Calculated properties

amorphous Ga45In45Zn10 oxide / r²SCAN+rVV10 (remark: a learned potential made the glass) / density: 6.20 g/cm³
PbAs2O6 [P21/m, monoclinic] / r2SCAN / density: 6.35 g/cm³ / energy above competing phases: 72 meV/atom / cohesive energy: 4.17 eV/atom [measured: PbAs2O6 (P-31m): density = 6.42 g/cm³ (288 K, specific gravity 15/15 C, crystalline salt)]
MnRhTe4 [P2/c, monoclinic] / r2SCAN / density: 7.23 g/cm³ / energy above competing phases: 93 meV/atom / cohesive energy: 3.31 eV/atom / states at Fermi level: 0.56 per eV per atom
La2Rh4BiAs3 [P-4m2] / r2SCAN / density: 9.45 g/cm³
SrSbS2F [P4/nmm, tetragonal] / r²SCAN+rVV10 / density: 4.49 g/cm³
amorphous S-Sb-Se-Ge (27 at.% Sb, 18 at.% Se and 5 at.% Ge, balance S) / r²SCAN+rVV10 (remark: a learned potential made the glass) / density: 4.00 g/cm³
ScOs [Pm-3m, cubic] / r2SCAN / density: 11.86 g/cm³ / cohesive energy: 6.42 eV/atom / states at Fermi level: 1.133 per eV per atom
MgNi4As2 [P42/mnm] / r2SCAN / density: 7.30 g/cm³ / energy above competing phases: 11 meV/atom / cohesive energy: 4.05 eV/atom / states at Fermi level: 0.50 per eV per atom
InTa3N6 [C2/m, monoclinic] / r2SCAN / density: 7.58 g/cm³ / energy above competing phases: 72 meV/atom / cohesive energy: 6.47 eV/atom / states at Fermi level: 0.03 per eV per atom
Sr4Bi6O13 [Amm2] / r²SCAN+rVV10 / density: 7.50 g/cm³ / energy above competing phases: 3 meV/atom / cohesive energy: 4.59 eV/atom
La3Fe2Si7 [Cmmm, orthorhombic] / r2SCAN / density: 5.30 g/cm³
Pd15P2 [R-3, rhombohedral] / r2SCAN / density: 10.83 g/cm³ / energy above competing phases: 3 meV/atom / cohesive energy: 4.29 eV/atom / states at Fermi level: 0.35 per eV per atom